Calculated properties

We ran DFT-r2SCAN on Ba5Au5Zn2 (C2/m) and found that its elastic stiffness C11 is 41.8 GPa, its elastic stiffness C12 is 25.6 GPa, its elastic stiffness C13 is 27.3 GPa, its elastic stiffness C22 is 55.0 GPa, its elastic stiffness C23 is 21.9 GPa and its elastic stiffness C33 is 42.0 GPa.
We ran DFT-r2SCAN on Y4Pd3Au (Pmm2) and found that its elastic stiffness C11 is 108 GPa, its elastic stiffness C12 is 73.8 GPa, its elastic stiffness C13 is 64.3 GPa, its elastic stiffness C22 is 124 GPa, its elastic stiffness C23 is 84.1 GPa and its elastic stiffness C33 is 134 GPa.
We ran DFT-r2SCAN on HfMnRu2 (P4/mmm) and found that its elastic stiffness C11 is 349 GPa, its elastic stiffness C12 is 110 GPa, its elastic stiffness C13 is 142 GPa, its elastic stiffness C33 is 327 GPa, its elastic stiffness C44 is 119 GPa and its elastic stiffness C66 is 94.3 GPa.
We ran r2SCAN+U on Cr2TiO5 (Cmcm) and found that its elastic stiffness C44 is 115 GPa, its elastic stiffness C55 is 99.7 GPa and its elastic stiffness C66 is 45.5 GPa.
When Ag2InAlTe4 (I-4) is calculated with r2SCAN+rVV10 and r2SCAN, the elastic stiffness C11 is 60.4 GPa, the elastic stiffness C12 is 40.1 GPa, the elastic stiffness C13 is 41.4 GPa, the elastic stiffness C33 is 57.5 GPa, the elastic stiffness C44 is 20.6 GPa and the elastic stiffness C66 is 20.9 GPa.
When NdRhGe (Pnma) is calculated with DFT-r2SCAN, the elastic stiffness C11 is 184 GPa, the elastic stiffness C12 is 74.2 GPa, the elastic stiffness C13 is 108 GPa, the elastic stiffness C22 is 179 GPa, the elastic stiffness C23 is 86.1 GPa and the elastic stiffness C33 is 101 GPa.
When Pd3Pt12Ga (P4/mmm) is calculated with DFT-r2SCAN, the elastic stiffness C11 is 301 GPa, the elastic stiffness C12 is 220 GPa, the elastic stiffness C13 is 218 GPa, the elastic stiffness C33 is 311 GPa, the elastic stiffness C44 is 75.4 GPa and the elastic stiffness C66 is 83.5 GPa.
We ran DFT-r2SCAN on Cr (Pm-3n) and found that its elastic stiffness C11 is 537 GPa, its elastic stiffness C12 is 144 GPa and its elastic stiffness C44 is 90.0 GPa.
We ran DFT-r2SCAN on SrGa2Al3 (C2/m) and found that its elastic stiffness C46 is 13.4 GPa.
When Cu2ZnSiTe2S2 (C2) is calculated with DFT-r2SCAN, the elastic stiffness C46 is 2.7 GPa.
When C14H8Cd3N10S6 (P-1) is calculated with r2SCAN+rVV10, the elastic stiffness C11 is 17.0 GPa, the elastic stiffness C12 is 13.0 GPa, the elastic stiffness C13 is 13.6 GPa, the elastic stiffness C22 is 25.3 GPa, the elastic stiffness C23 is 8.7 GPa and the elastic stiffness C33 is 33.7 GPa.
We ran DFT-r2SCAN on PrSi (Pnma) and found that its elastic stiffness C44 is 50.1 GPa, its elastic stiffness C55 is 49.1 GPa and its elastic stiffness C66 is 72.2 GPa.